Simulation summary

compound, symmetry, method, result
triclinic TiV7O12, P1, HSE06, largest sphere-integrated V moment magnitude 1.82 μ_B
Pd(NH3)2(NO2)2, P-1, r2SCAN+SOC, spin-orbit-induced spin splitting in the valence band 0.00 meV; valence-band linear Rashba/Dresselhaus spin-splitting coefficient 0.00 eV Å; conduction-band spin splitting 0.00 meV; k-linear conduction-band spin-splitting coefficient 0.00 eV Å